Simulation summary

PW91 predicts that ordered Al0.5In0.5N [#123] has a unit cell volume of 43.92 Å³ and a number of atoms in the cell of 4.
MACE-MPA-0 (machine-learned potential) gives CrFe3 [#221] a unit cell volume of 43.32 Å³, a number of atoms in the cell of 4 and a volume per atom of 10.83 Å³.
DFT-LDA gives ordered Sc0.5Al0.5N [#123] a unit cell volume of 38.71 Å³ and a number of atoms in the cell of 4.
PET-OMat-S (machine-learned potential) predicts that calcite calcium carbonate [#167] has a unit cell volume (hexagonal axes) of 381.3 Å³ and a number of atoms in the cell of 30.
DFT (PBEsol) gives Ge3IrLa [#107] a unit cell volume of 195.8 Å³ and a number of formula units Z of 2.
DFT (PBE) gives CdCuSe2 [#160] a unit cell volume (hexagonal axes) of 309.0 Å³ and a number of formula units Z of 3.
r2SCAN meta-GGA gives CrV2W2 [#12] a unit cell volume of 278.2 Å³, a number of atoms in the cell of 20 and a volume per atom of 13.91 Å³.
r2SCAN meta-GGA gives Nb2FePdSn2 [I-42d] a unit cell volume (24 atoms) of 450.0 Å³.